With r²SCAN, we obtain for La3Zn3Si2 in Cmcm a plasma frequency of 2.00 eV, an rms Fermi velocity ⟨v_F²⟩^(1/2) of 2.74 ×10⁵ m/s, a ρ0 × λ of 35.7 ×10⁻¹⁶ Ω m², a plasma frequency along the direction where it is lowest of 1.59 eV, a plasma frequency along the direction where it is highest of 2.55 eV and a ρλ product along the best axis of 23.1 ×10⁻¹⁶ Ω m². Calculations on LaMgNi10 in Pmmm with r²SCAN yield a plasma frequency of 3.71 eV, an rms Fermi velocity ⟨v_F²⟩^(1/2) of 2.96 ×10⁵ m/s, a ρ0 × λ of 12.5 ×10⁻¹⁶ Ω m², a plasma frequency along the direction where it is lowest of 3.39 eV, a plasma frequency along the direction where it is highest of 3.98 eV and a ρλ product along the best axis of 10.1 ×10⁻¹⁶ Ω m². Calculations on NbNiSe3 in P2_1/m with r2SCAN+rVV10 yield a plasma frequency of 2.21 eV, an rms Fermi velocity ⟨v_F²⟩^(1/2) of 3.08 ×10⁵ m/s, a ρ0 × λ of 31.6 ×10⁻¹⁶ Ω m², a plasma frequency along the direction where it is lowest of 1.33 eV, a plasma frequency along the direction where it is highest of 2.96 eV and a ρλ product along the best axis of 17.9 ×10⁻¹⁶ Ω m². Calculations on Ba3SrPd in Pmn2_1 with r2SCAN+rVV10 yield a plasma frequency of 1.47 eV, an rms Fermi velocity ⟨v_F²⟩^(1/2) of 3.06 ×10⁵ m/s, a ρ0 × λ of 74.1 ×10⁻¹⁶ Ω m², a plasma frequency along the direction where it is lowest of 1.03 eV, a plasma frequency along the direction where it is highest of 1.84 eV and a ρλ product along the best axis of 50.4 ×10⁻¹⁶ Ω m². Calculations on Ca2CoRh2 in Immm with r²SCAN yield a plasma frequency of 3.70 eV, an rms Fermi velocity ⟨v_F²⟩^(1/2) of 4.82 ×10⁵ m/s, a ρ0 × λ of 18.7 ×10⁻¹⁶ Ω m², a plasma frequency along the direction where it is lowest of 1.42 eV, a plasma frequency along the direction where it is highest of 4.86 eV and a ρλ product along the best axis of 11.3 ×10⁻¹⁶ Ω m². Calculations on Ni2B in Pnma with r²SCAN yield a plasma frequency of 3.76 eV, an rms Fermi velocity ⟨v_F²⟩^(1/2) of 2.91 ×10⁵ m/s, a ρ0 × λ of 10.7 ×10⁻¹⁶ Ω m², a plasma frequency along the direction where it is lowest of 3.28 eV, a plasma frequency along the direction where it is highest of 4.14 eV and a ρλ product along the best axis of 8.88 ×10⁻¹⁶ Ω m². With r²SCAN, we obtain for Ba2IrPd3Sb4 in P-4m2 a plasma frequency of 3.70 eV, an rms Fermi velocity ⟨v_F²⟩^(1/2) of 4.70 ×10⁵ m/s, a ρ0 × λ of 18.4 ×10⁻¹⁶ Ω m², a plasma frequency along the direction where it is lowest of 1.29 eV, a plasma frequency along the direction where it is highest of 4.44 eV and a ρλ product along the best axis of 13.0 ×10⁻¹⁶ Ω m². Calculations on V5RhIr4 in P4/mmm with r²SCAN yield a plasma frequency of 5.99 eV, an rms Fermi velocity ⟨v_F²⟩^(1/2) of 4.64 ×10⁵ m/s, a ρ0 × λ of 6.89 ×10⁻¹⁶ Ω m², a plasma frequency along the direction where it is lowest of 4.98 eV, a plasma frequency along the direction where it is highest of 6.44 eV and a ρλ product along the best axis of 5.82 ×10⁻¹⁶ Ω m². Calculations on Y3Cu5Al6 in Pmmn with r²SCAN yield a plasma frequency of 2.97 eV, an rms Fermi velocity ⟨v_F²⟩^(1/2) of 4.05 ×10⁵ m/s, a ρ0 × λ of 24.8 ×10⁻¹⁶ Ω m², a plasma frequency along the direction where it is lowest of 1.80 eV, a plasma frequency along the direction where it is highest of 4.01 eV and a ρλ product along the best axis of 14.6 ×10⁻¹⁶ Ω m². With r2SCAN+U, we obtain for Sr3Fe2RuO9 in P-3m1 a plasma frequency of 1.30 eV, an rms Fermi velocity ⟨v_F²⟩^(1/2) of 3.46 ×10⁵ m/s, a ρ0 × λ of 107 ×10⁻¹⁶ Ω m², a plasma frequency along the direction where it is lowest of 1.13 eV, a plasma frequency along the direction where it is highest of 1.38 eV and a ρλ product along the best axis of 98.9 ×10⁻¹⁶ Ω m². Calculations on Y3Pt2Si2 in Cmcm with r²SCAN yield a plasma frequency of 3.08 eV, an rms Fermi velocity ⟨v_F²⟩^(1/2) of 3.62 ×10⁵ m/s, a ρ0 × λ of 19.8 ×10⁻¹⁶ Ω m², a plasma frequency along the direction where it is lowest of 1.75 eV, a plasma frequency along the direction where it is highest of 4.44 eV and a ρλ product along the best axis of 10.0 ×10⁻¹⁶ Ω m². With r²SCAN, we obtain for ScNi4Ir in F-43m a plasma frequency of 2.99 eV, an rms Fermi velocity ⟨v_F²⟩^(1/2) of 1.95 ×10⁵ m/s, a ρ0 × λ of 12.8 ×10⁻¹⁶ Ω m² and a transport spin polarisation of -5 %. Calculations on FeVSe2 in P-4m2 with r2SCAN+rVV10 yield a plasma frequency of 1.60 eV, an rms Fermi velocity ⟨v_F²⟩^(1/2) of 2.01 ×10⁵ m/s, a ρ0 × λ of 51.7 ×10⁻¹⁶ Ω m², a plasma frequency along the direction where it is lowest of 0.30 eV, a plasma frequency along the direction where it is highest of 1.94 eV and a ρλ product along the best axis of 35.6 ×10⁻¹⁶ Ω m². Calculations on Pd6CuIn in P4/mmm with r²SCAN yield a plasma frequency of 5.26 eV, an rms Fermi velocity ⟨v_F²⟩^(1/2) of 4.26 ×10⁵ m/s, a ρ0 × λ of 9.20 ×10⁻¹⁶ Ω m², a plasma frequency along the direction where it is lowest of 5.23 eV, a plasma frequency along the direction where it is highest of 5.27 eV and a ρλ product along the best axis of 9.04 ×10⁻¹⁶ Ω m². Calculations on Sc4As2SeS in P2/m with r²SCAN yield a plasma frequency of 4.61 eV, an rms Fermi velocity ⟨v_F²⟩^(1/2) of 6.36 ×10⁵ m/s, a ρ0 × λ of 15.3 ×10⁻¹⁶ Ω m², a plasma frequency along the direction where it is lowest of 4.52 eV, a plasma frequency along the direction where it is highest of 4.69 eV and a ρλ product along the best axis of 14.8 ×10⁻¹⁶ Ω m². Calculations on La5RuAg in C2/c with r²SCAN yield a plasma frequency of 1.99 eV, an rms Fermi velocity ⟨v_F²⟩^(1/2) of 2.38 ×10⁵ m/s, a ρ0 × λ of 31.5 ×10⁻¹⁶ Ω m², a plasma frequency along the direction where it is lowest of 1.65 eV, a plasma frequency along the direction where it is highest of 2.25 eV and a ρλ product along the best axis of 24.3 ×10⁻¹⁶ Ω m². Calculations on PdTeSe in P3m1 with r2SCAN+rVV10 yield a plasma frequency of 5.01 eV, an rms Fermi velocity ⟨v_F²⟩^(1/2) of 6.99 ×10⁵ m/s, a ρ0 × λ of 14.6 ×10⁻¹⁶ Ω m², a plasma frequency along the direction where it is lowest of 4.62 eV, a plasma frequency along the direction where it is highest of 5.19 eV and a ρλ product along the best axis of 13.8 ×10⁻¹⁶ Ω m². With r²SCAN, we obtain for YSc5Ga3 in P6_3/mcm a plasma frequency of 2.48 eV, an rms Fermi velocity ⟨v_F²⟩^(1/2) of 2.40 ×10⁵ m/s, a ρ0 × λ of 21.3 ×10⁻¹⁶ Ω m², a plasma frequency along the direction where it is lowest of 2.21 eV, a plasma frequency along the direction where it is highest of 2.96 eV and a ρλ product along the best axis of 14.9 ×10⁻¹⁶ Ω m². Calculations on CaMgGa4 in Immm with r²SCAN yield a plasma frequency of 4.55 eV, an rms Fermi velocity ⟨v_F²⟩^(1/2) of 7.43 ×10⁵ m/s, a ρ0 × λ of 19.1 ×10⁻¹⁶ Ω m², a plasma frequency along the direction where it is lowest of 4.11 eV, a plasma frequency along the direction where it is highest of 4.96 eV and a ρλ product along the best axis of 16.2 ×10⁻¹⁶ Ω m². Calculations on BaZn2In9 in P6/mmm with r²SCAN yield a plasma frequency of 5.58 eV, an rms Fermi velocity ⟨v_F²⟩^(1/2) of 8.65 ×10⁵ m/s, a ρ0 × λ of 14.5 ×10⁻¹⁶ Ω m², a plasma frequency along the direction where it is lowest of 5.53 eV, a plasma frequency along the direction where it is highest of 5.68 eV and a ρλ product along the best axis of 13.3 ×10⁻¹⁶ Ω m². With r²SCAN, we obtain for Ba3Zn2Ga9 in Immm a plasma frequency of 3.75 eV, an rms Fermi velocity ⟨v_F²⟩^(1/2) of 5.88 ×10⁵ m/s, a ρ0 × λ of 22.2 ×10⁻¹⁶ Ω m², a plasma frequency along the direction where it is lowest of 3.08 eV, a plasma frequency along the direction where it is highest of 4.43 eV and a ρλ product along the best axis of 17.7 ×10⁻¹⁶ Ω m². Calculations on BaLaIr in R-3m with r2SCAN+rVV10 yield a plasma frequency of 2.60 eV, an rms Fermi velocity ⟨v_F²⟩^(1/2) of 4.48 ×10⁵ m/s, a ρ0 × λ of 33.8 ×10⁻¹⁶ Ω m², a plasma frequency along the direction where it is lowest of 2.27 eV, a plasma frequency along the direction where it is highest of 2.75 eV and a ρλ product along the best axis of 30.3 ×10⁻¹⁶ Ω m². With r²SCAN, we obtain for Sc5AuGa4 in P4/mmm a plasma frequency of 3.10 eV, an rms Fermi velocity ⟨v_F²⟩^(1/2) of 3.85 ×10⁵ m/s, a ρ0 × λ of 22.0 ×10⁻¹⁶ Ω m², a plasma frequency along the direction where it is lowest of 1.73 eV, a plasma frequency along the direction where it is highest of 3.59 eV and a ρλ product along the best axis of 16.6 ×10⁻¹⁶ Ω m². Calculations on La2AlSi in Pmc2_1 with r²SCAN yield a plasma frequency of 2.00 eV, an rms Fermi velocity ⟨v_F²⟩^(1/2) of 3.06 ×10⁵ m/s, a ρ0 × λ of 39.7 ×10⁻¹⁶ Ω m², a plasma frequency along the direction where it is lowest of 1.19 eV, a plasma frequency along the direction where it is highest of 2.85 eV and a ρλ product along the best axis of 22.4 ×10⁻¹⁶ Ω m².